Q: What does HISS give for Ga2Sb2TeS3Se2 (P1)?
A: The cell volume V is 298.2 Å³ and the number of atoms in the cell is 10.

Task: estimate the BLYP result for Sn2CuAg (P4/mmm).
Answer: cell volume V 90.76 Å³, number of formula units Z 1 and volume per atom 22.69 Å³

Q: What does r2SCAN give for GaIn3BP2As3 (C2)?
A: The cell volume V (40 atoms) is 913.2 Å³ and the volume per atom is 22.83 Å³.

Task: estimate the r2SCAN+rVV10 result for TiNi2Te3 (P21/m).
Answer: cell volume V (Z = 2) 270.7 Å³

Task: estimate the PBEsol result for antiperovskite AlTi3C.
Answer: cell volume V 70.96 Å³, number of atoms in the cell 5 and volume per atom 14.19 Å³

Task: estimate the PBEsol result for Co2MgP2 (Fmmm).
Answer: cell volume V 249.4 Å³, number of atoms in the cell 20 and volume per atom 12.47 Å³

Q: What does PBE give for NaScNb2O6 (P4/mmm)?
A: The cell volume V is 126.2 Å³ and the number of atoms in the cell is 10.

Q: What does PBE give for Al2PSb (R3m)?
A: The cell volume V (hexagonal axes) is 302.6 Å³ and the number of atoms in the cell is 12.

Task: estimate the r2SCAN result for PON (Ima2).
Answer: cell volume V (12 atoms) 159.7 Å³ and volume per atom 13.31 Å³

Q: What does r2SCAN+rVV10 give for Nb2Te5 (P21/m)?
A: The cell volume V (Z = 2) is 388.6 Å³ and the volume per atom is 27.76 Å³.

Q: What does r2SCAN+rVV10 give for Sn2MgCaSr2 (P-4m2)?
A: The cell volume V (Z = 1) is 195.7 Å³ and the volume per atom is 32.61 Å³.

Q: What does r2SCAN give for Sc2RuCd (P4/mmm)?
A: The cell volume V (4 atoms) is 76.64 Å³ and the volume per atom is 19.16 Å³.

Q: What does PBE+D3 give for GdPt2 (Fd-3m)?
A: The cell volume V (24 atoms) is 445.0 Å³.

Q: What does r2SCAN give for Ra2Tl2O5 (Cc)?
A: The cell volume V is 691.6 Å³ and the number of atoms in the cell is 36.

Q: What does PBEsol give for Zn2Pd (Fm-3m)?
A: The cell volume V is 200.9 Å³ and the number of formula units Z is 4.

Task: estimate the r2SCAN+U result for CoSrO3 (Cmcm).
Answer: cell volume V (Z = 4) 317.2 Å³

Task: estimate the PET-MAD-S 1.6 (machine-learned potential) result for NaBrCl2 (R-3m) (remark: doubtful: it relaxed to a cell whose proportions differ from the given one's by over 8%).
Answer: cell volume V (hexagonal axes) 317.5 Å³ and number of formula units Z 3

Q: What does r2SCAN give for Na2S (P-62m)?
A: The cell volume V (9 atoms) is 188.5 Å³.

Task: estimate the r2SCAN+U+rVV10 result for MnCuK2Br6 (I4/m).
Answer: cell volume V (20 atoms) 556.0 Å³ and volume per atom 27.80 Å³

Q: What does SG4 give for Sn2InPtBa (Imm2)?
A: The cell volume V (Z = 2) is 262.2 Å³.

Q: What does r2SCAN give for CsClF6 (R-3m)?
A: The cell volume V (hexagonal axes) is 429.8 Å³ and the number of formula units Z is 3.

Q: What does r2SCAN give for Cd3SnSSe3 (Fmm2)?
A: The cell volume V is 746.6 Å³ and the number of formula units Z is 4.

Q: What does r2SCAN give for Cu2PdHf (Pmmn)?
A: The cell volume V is 117.1 Å³ and the number of atoms in the cell is 8.

Task: estimate the r2SCAN+rVV10 result for Zr2ScN3 (P-3m1).
Answer: cell volume V 70.56 Å³ and number of formula units Z 1